We ran DFT-HSE06 on Br8 K3 Mn1 Rb3 [R-3m] and found that its maximum absolute site-projected moment within Mn spheres is 4.61 Bohr magnetons.

We ran DFT-r2SCAN on Ta5 W1 [Cmmm] and found that its mean Bader charge on tantalum atoms is 0.18 e and its mean Bader charge on tungsten atoms is -0.88 e.

When Gd5As2O10Br [C2/m] is calculated with DFT-r2SCAN, the occupation n_4p per As atom is 1.8, the band center ε_4p − E_VBM of occupied As states is -4.12 eV, the occupation n_2p per O atom is 4.9, the band center ε_2p − E_VBM of occupied O states is -2.78 eV, the occupation n_4p per Br atom is 5.4 and the band center ε_4p − E_VBM of occupied Br states is -2.09 eV.

When Bi1 In2 Pt3 [P6/mmm] is calculated with r2SCAN+rVV10, the bulk modulus K is 133 GPa.

We ran r2SCAN+rVV10 on H3 I1 Si1 [P21/c] and found that its shortest Si–H distance is 1.48 Å and its shortest Si–I distance is 2.48 Å.

We ran r2SCAN+rVV10 shifted to the HSE06 gap on Al1 Ba1 Bi1 Se4 [P21/m] and found that its refractive index in the long-wavelength limit is 2.80, its high-frequency relative permittivity is 7.84, its optical constant n at 589 nm is 3.20, its birefringence in the long-wavelength limit is 0.151, its birefringence at a wavelength of 589 nm is 0.062 and its lowest photon energy with direct absorption coefficient α_dir ≥ 1 μm⁻¹ is 2.41 eV.

When anatase HfO2 is calculated with DFT-HSE06, the calculated direct gap Eg^dir is 6.39 eV. In experiments on HfO2 (phase not stated), the smallest direct gap is 5.9 eV.

When K4 Mn1 O4 [P-1] is calculated with r2SCAN+U, the mean Bader charge on potassium atoms is 0.82 e, the mean Bader charge on manganese atoms is 1.80 e and the mean Bader charge on oxygen atoms is -1.27 e.

We ran rev-vdW-DF2 on Al4 Pt1 Ru3 [R-3m] (remark: doubtful: it includes the strain energy of another functional's geometry) and found that its enthalpy of formation is -0.8 eV per atom.

When a 2D sheet of Br2 Cl1 Y1 [C2/m] (1L) is calculated with rVV10, the energy of cleavage is 0.2 J m-2.

We ran DFT-PBEsol on I1 O3 Rb1 [Pmn21] and found that its enthalpy of formation is -1.1 eV per atom.

When Cl6 Cs1 Mo1 Na1 [P312] (+2.4% equibiaxial strain in (0001)) is calculated with DFT-PBEsol (remark: without LO-TO splitting), the top zone-centre optical mode is 325 cm^-1.

We ran DFT-r2SCAN on HfTi2Mo [P4/mmm] and found that its Hf-site Vzz is -9.11 ×10²¹ V/m², its asymmetry parameter of the electric field gradient at Hf is 0.00, its magnitude of CQ(Hf) is 743 MHz, its max. NQR freq. (Hf) is 159 MHz, its Ti-site Vzz is 1.70 ×10²¹ V/m² and its asymmetry parameter of the electric field gradient at Ti is 0.00.

We ran DFT-HSE06 on Co1 S3 Tl1 Zr1 [P21/m] and found that its calculated Eg is 1.1 eV.

When YBi7Zn16V8O48 [P1] is calculated with DFT-HSE06, the calculated Eg is 4.1 eV.

We ran DFT-r2SCAN on Au2 La1 Si4 Y2 Zn2 [Immm] and found that its unscreened intraband plasma energy is 3.83 eV, its smallest principal Drude plasma energy ħω_p is 3.70 eV, its position of the lowest plasmon resonance is 14.57 eV, its solar absorptance of an opaque sample is 48 %, its fraction of daylight transmitted by a 10-nm-thick film is 26 % and its spectral width of the hyperbolic regime is 0.00 eV.

We ran r2SCAN with HSE06 band edges on a Zn vacancy defect in 4H-ZnS (2b site (1/3, 2/3, 0.25), under the growth conditions most favorable for the defect) (remark: further charges may be stable) and found that its charge-state +4 formation energy (EF at the VB maximum) is 2.28 eV, its charge-state +3 formation energy (EF at the VB maximum) is 1.78 eV, its charge-state +2 formation energy (EF at the VB maximum) is 1.67 eV, its charge-state +1 formation energy (EF at the VB maximum) is 2.64 eV, its charge-state 0 formation energy (EF at the VB maximum) is 2.80 eV and its charge-state -1 formation energy (EF at the VB maximum) is 3.30 eV.

We ran r2SCAN+rVV10 on Mg3 Se2 Te1 [Cc] (evaluated at temperature T = 300 K) and found that its cubic anharmonicity of the forces at classical thermal amplitudes as a percentage of the harmonic term is 22, its four-phonon scattering as a percentage of all scattering of heat-carrying phonons is 14 and its coherence contribution to lattice thermal conductivity in percent is 1.

When O1 Si1 Sr3 [Imma] is calculated with r2SCAN + spin-orbit coupling (remark: The undoped crystal's own electrons and holes change the coefficient by 10 μV/K or more up to 10¹⁸ per cm³ at 600 K and up to 10¹⁹ at 900 K, and the second set's often at heavier doping and lower temperature too. Those values hang on the gap, and on giving electrons and holes the same relaxation time. r2SCAN usually makes a gap too narrow. HSE06 gives these bands a gap of 0.58 eV), the Seebeck coefficient α at 300 K without doping is -25 μV K⁻¹, the Seebeck coefficient α at 600 K without doping is 12 μV K⁻¹ and the Seebeck coefficient α at 900 K without doping is 17 μV K⁻¹.

When Ca5Se4Te [I4/m] is calculated with DFT-HSE06 (remark: doubtful), the conduction-band effective mass is 0.37 m₀.

When crystalline TaTiC2 on amorphous Al2O3 with 4.5 O/nm² between them is calculated with DFT-r2SCAN (remark: a learned potential made the glass), the electrode work function (WF) after interface cleavage is 4.876 eV.

We ran DFT-r2SCAN on Cl2 Yb1 [Pbca] and found that its conduction-band effective mass is 0.37 m₀.

We ran DFT-r2SCAN on Pb2Cd2S3Te [Cm] (+0.8% uniaxial strain along [010]) (remark: doubtful: this method may have relaxed the cell to another structure than the given one) and found that its calculated minimum vertical band gap is 1.270 eV.

When Fe6 Rh1 V1 [P4/mmm] is calculated with DFT-r2SCAN, the magnetization is 1.75 T and the spin polarization of the density of states at the Fermi level is -2 %.